Simulation summary

Q: What does HSE06 give for FeMnSe3 in Cmc21 (remark: another spin order may be lower)?
A: The magnetic moment is 3.8 μB/formula unit.

Task: estimate the r2SCAN result for Ba2PtGaO2 in P4/nmm, no. 129.
Answer: magnetic moment 0.00 μB/formula unit

Q: What does r2SCAN+U give for Ni(BF4)F in C2/c, no. 15?
A: The magnetic moment is 0.00 μB/formula unit.

Task: estimate the r2SCAN result for Na2HgGeSe4 in I-42m.
Answer: magnetic moment 0.00 μB/formula unit

Q: What does r2SCAN give for Ti3Ta3N5 in C2/m, no. 12?
A: The magnetic moment is 0.00 μB/formula unit.

Task: estimate the PBE result for SrPd2Bi2 in P4/nmm, no. 129.
Answer: magnetic moment 0.00 μB/formula unit

Q: What does r2SCAN give for Gd2MoO5 in Cm, no. 8 (remark: the magnetic order is undecided)?
A: The magnetic moment is 0.33 μB/formula unit.

Q: What does r2SCAN+U give for Sr2MgCrO6 in Fm-3m, no. 225?
A: The magnetic moment is 0.00 μB/formula unit.

Q: What does r2SCAN give for TmPt in Pnma (remark: 4f moments left out)?
A: The magnetic moment is 0.00 μB/formula unit.

Q: What does r2SCAN give for CsLa2CuSe4 in Cmcm, no. 63?
A: The magnetic moment is 0.00 μB/formula unit.

Q: What does r2SCAN give for Pt4Sn5 in P63/mmc?
A: The magnetic moment is 0.00 μB/formula unit.

Task: estimate the PBEsol result for Sc3CoCu2 in P4/mmm.
Answer: magnetic moment 0.40 μB/formula unit